With rMS-RPBEl, we obtain for L21 Ni2SnTi a unit-cell volume (Z = 4) of 224.7 Å³ and a volume per atom of 14.04 Å³.
With DFT-PBEsol, we obtain for LaScIn (space group P4/nmm) a cell volume V (6 atoms) of 172.1 Å³.